First-principles data

According to DFT (r2SCAN), Fe in Cmcm, No. 63 has an interband ε2 (3 eV) of 14 and an interband ε2 (5 eV) of 5.8.
At the harmonic phonons in HSE06 (as a correction to r²SCAN's) level, Y<sub>3</sub>GaO<sub>6</sub> in Cmc2<sub>1</sub>, No. 36 shows a mean phonon frequency by HSE06 of 339 cm⁻¹, a zero-point energy by HSE06 of 63.0 meV per atom, a lowest phonon among the waves that double the cell (negative if imaginary) by HSE06 of 64 cm⁻¹, a top of the phonon spectrum by HSE06 of 696 cm⁻¹, a root-mean-square displacement of O along one axis at 0 K by HSE06 of 0.0546 Å and a mean force constant of O by HSE06 of 191 N/m.